At the r²SCAN level, Fe$_{3}$Co$_{4}$Rh intermetallic (P4/mmm) shows a C$_{abs}$/V of a small sphere in water (400–700 nm) of 13 μm²/μm³ and a C$_{abs}$/V of a small sphere in water (700–1350 nm) of 5.0 μm²/μm³.
According to r2SCAN+rVV10, the (1 1 1) surface plane of HgCu$_{2}$GeTe$_{3}$S (Cm) has a surface energy per unit area of 0.48 J m-2.